First-principles data

| crystal | symmetry | method | calculated nonpolar reference bandgap [eV] |
|---|---|---|---|
| YP3O9 | Cc | DFT-r2SCAN | 6.41 |
| ordered Sr0.75Ca0.25TiO3 | No. 5 | DFT-r2SCAN | 2.27 |
| gamma-In2Se3 | - | r²SCAN+rVV10 | 1.44 |
| ordered Hf0.75Zr0.25O2 | No. 1 | DFT-r2SCAN | 3.93 |
| SnVO4 | No. 109 | r²SCAN+U | 1.44 |